First-principles data

At the the study of adsorption in the RPA (on RPBE's orbitals and r²SCAN's structures) level, the (010) surface of BiVO4 (space group Pbcn) (sites: 1) shows an E_ads^RPA(CO) of -0.19 eV.
According to RPA, on RPBE's structures, a (0001)-oriented surface of Hf2BBi (space group P63/mmc) has an E_ads^RPA(CO) of -2.79 eV.